DFT results

Within r²SCAN+rVV10, LuInBr6 [C2] is found to have an electric field gradient Vzz at Lu of 1.32 ×10²¹ V/m², an EFG asymmetry parameter η at the Lu site of 0.30, an unsigned quadrupole coupling constant (QCC) of Lu of 112 MHz, a highest Lu NQR frequency of 23.7 MHz, an electric field gradient Vzz at In of -0.44 ×10²¹ V/m² and an EFG asymmetry parameter η at the In site of 0.31. SnSi4Ge4C [Cm] was studied in AM05, where its calculated band gap equals 0.00 eV. Y4GaSn [C2/c] was studied in DFT (r2SCAN), where its electric field gradient Vzz at Ga equals 8.15 ×10²¹ V/m², its unsigned quadrupole coupling constant (QCC) of Ga equals 33.7 MHz, its highest Ga NQR frequency equals 16.8 MHz and its electric field gradient Vzz at Sn equals 12.4 ×10²¹ V/m². Within hybrid DFT (HSE06), BaSrMgTaO6 [F-43m] is found to have a maximum absolute local magnetic moment on O (atomic-sphere integration) of 0.18 μB.